First-principles data

## Au₂Mo₃N₂ (0001) in P3̄m1, trigonal
the study of adsorption in HSE06+D4 (starting from r2SCAN's structures) results
E_ads of CO (HSE06+D4): -0.46 eV